Simulation summary

crystal & symmetry & theory & result \\
\hline
HfMo2Si6 & C222 & HSE06 & unit cell volume 253.3 Å³; number of formula units Z 2; volume per atom 14.07 Å³ \\
BaCa$_{9}$Ir$_{20}$ & P$\bar{3}$m1, trigonal & r2SCAN & unit cell volume (60 atoms) 1077 Å³ \\
YZrNO$_{2}$ & I2$_{1}$2$_{1}$2$_{1}$, orthorhombic & PBEsol & unit cell volume (Z = 4) 262.2 Å³ \\
Rb$_{2}$BaPa$_{2}$O$_{7}$ & I4/mmm, tetragonal & r2SCAN & unit cell volume 449.8 Å³; number of atoms in the cell 24 \\
LaS$_{2}$Br$_{2}$ & C2/m, monoclinic & r²SCAN+rVV10 & unit cell volume 709.8 Å³; number of formula units Z 4; volume per atom 35.49 Å³ \\
TlAgTe & Pnma, orthorhombic & PBE & unit cell volume (12 atoms) 348.6 Å³; volume per atom 29.05 Å³ \\
FePt$_{6}$In & P4/mmm, tetragonal & BEEF-vdW & unit cell volume 128.6 Å³; number of formula units Z 1 \\
LiAgO$_{2}$ & Imm2, orthorhombic & r²SCAN+rVV10 & unit cell volume (Z = 2) 96.64 Å³ \\
La$_{2}$AuZnSi$_{2}$ & P$\bar{6}$m2, hexagonal & SevenNet-0 (machine-learned potential) & unit cell volume (6 atoms) 138.3 Å³ \\
GaGeAs & R$\bar{3}$m, rhombohedral & optPBE-vdW & unit cell volume (hexagonal axes) 437.9 Å³; number of atoms in the cell 18 \\
ScGeSbTe4 & I-4m2 & PBEsol & unit cell volume (Z = 2) 412.2 Å³ \\
InAuO & Cmme & PBE & unit cell volume 258.4 Å³; number of atoms in the cell 12; volume per atom 21.53 Å³ \\